rhombohedral ordered In0.5Ga0.5Se (R3m, No. 160), two-dimensional crystal, 1 monolayer
functional: MACE-MPA-0+D3(BJ) (machine-learned potential)
energy of cleavage: 0.32 J/m^2

tetragonal ordered Sn0.5Si0.5O2 (I41/amd, No. 141)
functional: PET-OMAD-S (machine-learned potential)
volume: 10.7 Å³/atom

triclinic Rb2NbO4H (P1, No. 1)
functional: r2SCAN meta-GGA
ρ: 4.34 g cm⁻³
decomposition energy ΔEd (compound minus competing phases): 17 meV/atom
atomization energy per atom: 4.93 eV per atom

tetragonal PbYCa2H4 (P4/mmm, No. 123)
functional: r2SCAN meta-GGA
ρ: 4.81 g cm⁻³
atomization energy per atom: 3.29 eV per atom
total density of states (TDOS) at EF: 0.20 per eV per atom

cubic ordered Ta0.75Nb0.25C (Pm-3m, No. 221)
functional: r2SCAN meta-GGA
remark: without LO-TO splitting
highest phonon wavenumber at q = 0 (without LO–TO splitting): 604 1/cm

ZnO (F-43m)
functional: DFT (PBEsol)
lattice thermal conductivity at 300 K, averaged over x, y and z: 51.17 W/m·K
Tr(κL)/3 at 300 K with zero isotopic mass variance: 57.48 W/m·K
expt.: ZnO (wurtzite, P63mc): thermal conductivity 0.54 W/(cm K) (approximate value)

cadmoindite (In2CdS4)
functional: r2SCAN+rVV10
ρ: 4.86 g cm⁻³
decomposition energy ΔEd (compound minus competing phases): -43 meV/atom
atomization energy per atom: 3.52 eV per atom
expt.: density 5 g/cm³

rhombohedral Mn2NCl (R-3m, No. 166)
functional: DFT (PBE)
magnetic moment per atom: 0.00 μB/atom

tetragonal RuB (I41md, No. 109)
functional: r2SCAN meta-GGA
ρ: 9.22 g cm⁻³
atomization energy per atom: 6.58 eV per atom
total density of states (TDOS) at EF: 0.32 per eV per atom

rhombohedral Ba2MgB2O6 (R-3m, No. 166)
functional: r2SCAN meta-GGA
shear elastic modulus: 27 GPa
elastic modulus (E): 75 GPa

AuCu3-type Pt3Y
functional: DFT (PBEsol)
remark: doubtful
Fermi velocity averaged over the Fermi surface: 4.033 10⁵ m/s

rhombohedral TaSiB2 (R-3m, No. 166)
functional: PET-MAD-S 1.6 (machine-learned potential)
remark: doubtful: the cell is unstable against strain in DFT
elastic modulus C11: 325.0 GPa
elastic modulus C12: 118.7 GPa
elastic modulus C13: 144.9 GPa
elastic modulus C33: 286.7 GPa
elastic modulus C44: -51.56 GPa

CdS (Pm-3n)
functional: r2SCAN meta-GGA
ρ: 3.81 g cm⁻³
decomposition energy ΔEd (compound minus competing phases): 107 meV/atom
atomization energy per atom: 2.72 eV per atom
expt.: CdS (P63mc): cohesive energy 131.6 kcal/mol; CdS (wurtzite, P63mc): density 4.84 g/cm³

BaMn2O3 (Immm), start: r²SCAN
functional: G0W0 from r2SCAN
G₀W₀(r²SCAN) bandgap: 2.33 eV
minimum direct quasiparticle gap within a single spin channel (G_0W_0, r²SCAN starting point): 2.61 eV
CBM exchange splitting ΔEex (G₀W₀/r²SCAN): 0.00 eV
exchange splitting of the valence band maximum from G₀W₀ on top of r²SCAN: 0.00 eV

orthorhombic Ir4CoTa (Amm2, No. 38)
functional: DFT (PBE)
maximum local magnetic moment: 0.96 μ_B
spontaneous magnetization: 0.16 T
abs((N_↑ − N_↓)/(N_↑ + N_↓)) at EF: 12 %
energetic preference for ferromagnetism over the lowest-lying alternative ordering: 3 meV per magnetic atom

Hg6Se5Te (P3m1), neutral Hg vacancy (site 3 of 6), 36-atom cell, from the pure elements
functional: r2SCAN+D3(BJ)-ATM
remark: doubtful: it includes the strain energy of another functional's geometry
formation enthalpy: 2.08 eV

tetragonal ordered Sn0.25Si0.75 (P-4m2, No. 115)
functional: DFT (PBEsol)
G_VRH: 45.76 GPa
aggregate Young's modulus Y (VRH): 114.3 GPa
elastic modulus C11: 142.9 GPa
elastic modulus C12: 31.16 GPa
elastic modulus C13: 53.08 GPa
elastic modulus C33: 122.0 GPa

cubic PbCa3 (Pm-3m, No. 221)
functional: DFT (PBEsol)
remark: doubtful
N(E) within ~0.4 eV of EF: 0.370 states/eV per atom

cubic PbCdAu (F-43m, No. 216)
functional: isotropic Eliashberg theory in PBEsol
superconducting critical temperature Tc from the isotropic Eliashberg equations: 0.2 K

tetragonal InB2N2P (I-4m2, No. 119)
functional: MACE-MPA-0 (machine-learned potential)
remark: doubtful: it relaxed to a cell whose proportions differ from the given one's by over 8%
G_VRH: 58.24 GPa
aggregate Young's modulus Y (VRH): 156.2 GPa
elastic modulus C11: 290.4 GPa
elastic modulus C12: 42.50 GPa
elastic modulus C13: 152.8 GPa
elastic modulus C33: 193.1 GPa

rhombohedral Nb2CuNaS4 (R3m, No. 160)
functional: HSE06 hybrid DFT
theoretical min. direct gap: 1.00 eV

LiIr2B (P63/mmc)
functional: r2SCAN meta-GGA
ρ: 13.67 g cm⁻³
decomposition energy ΔEd (compound minus competing phases): 201 meV/atom
atomization energy per atom: 5.73 eV per atom
total density of states (TDOS) at EF: 0.27 per eV per atom

ZrMo (Pm-3m)
functional: EAM (force field)
volume: 18.6 Å³/atom

monoclinic BaAs2 (P21/c, No. 14)
functional: r2SCAN+rVV10
magnetic moment per atom: 0.00 μB/atom